Computed values

Compound  Functional  Remark  Allen-Feldman thermal conductivity at 300 K [W/(m K)]  Thermal diffusivity at 300 K [mm²/s]
a-As$_{26}$Te$_{50}$Se$_{24}$  r2SCAN+rVV10  a learned potential made the glass; this method failed its lab check; its conductivities tend to be low  0.131  0.107
amorphous Ta51Al26Ge23 oxide  r2SCAN+rVV10  a learned potential made the glass; this method failed its lab check; its conductivities tend to be low  0.666  0.308
a-(ZrO$_2$)$_{0.52}$(HfO$_2$)$_{0.35}$(Ta$_2$O$_5$)$_{0.13}$  r2SCAN+rVV10  a learned potential made the glass; this method failed its lab check; its conductivities tend to be low  0.884  0.356
a-(SiO$_2$)$_{0.714}$(Al$_2$O$_3$)$_{0.099}$(TiO$_2$)$_{0.121}$(ZrO$_2$)$_{0.066}$  r2SCAN+rVV10  a learned potential made the glass; this method failed its lab check; its conductivities tend to be low  0.868  0.469
a-(In$_2$O$_3$)$_{0.219}$(MgO)$_{0.387}$(ZnO)$_{0.323}$(Ga$_2$O$_3$)$_{0.071}$  r2SCAN+rVV10  a learned potential made the glass; this method failed its lab check; its conductivities tend to be low  0.817  0.314
amorphous Hf93Al7 oxynitride with 50% N  r2SCAN+rVV10  a learned potential made the glass; this method failed its lab check; its conductivities tend to be low  0.805  0.329
amorphous B46N46H8 at 2.975 g/cm³  r2SCAN+rVV10  a learned potential made the glass; the glass is under strong stress; this method failed its lab check; its conductivities tend to be low  2.05  0.861
a-(Al$_2$O$_3$)$_{0.393}$(SiO$_2$)$_{0.571}$(B$_2$O$_3$)$_{0.036}$  r2SCAN+rVV10  a learned potential made the glass; this method failed its lab check; its conductivities tend to be low  1.03  0.506
a-(Ta$_2$O$_5$)$_{0.6}$(Nb$_2$O$_5$)$_{0.4}$  r2SCAN+rVV10  a learned potential made the glass; this method failed its lab check; its conductivities tend to be low  0.711  0.333
amorphous Hf88Mg12 oxide  r2SCAN+rVV10  a learned potential made the glass; this method failed its lab check; its conductivities tend to be low  0.829  0.324
a-(Nb$_2$O$_5$)$_{0.439}$(ZrO$_2$)$_{0.561}$  r2SCAN+rVV10  a learned potential made the glass; this method failed its lab check; its conductivities tend to be low  0.880  0.383
a-(ZrO$_2$)$_{0.734}$(Al$_2$O$_3$)$_{0.266}$  r2SCAN+rVV10  a learned potential made the glass; this method failed its lab check; its conductivities tend to be low  1.05  0.425
a-Ge$_{24}$Sb$_{15}$Te$_{21}$Se$_{40}$  r2SCAN+rVV10  a learned potential made the glass; this method failed its lab check; its conductivities tend to be low  0.143  0.113
non-crystalline Hf0.38La0.33Si0.29O1.835  r2SCAN+rVV10  a learned potential made the glass; this method failed its lab check; its conductivities tend to be low  0.641  0.297